Calculated properties

monoclinic NaLi<sub>3</sub>NpO<sub>5</sub> (space group Cm) / DFT-HSE06 (remark: doubtful: it includes the strain energy of another functional's geometry) / ΔE<sub>mix</sub> vs. I4/m Na<sub>4</sub>NpO<sub>5</sub> and I4/m Li<sub>4</sub>NpO<sub>5</sub> 29.45 meV per atom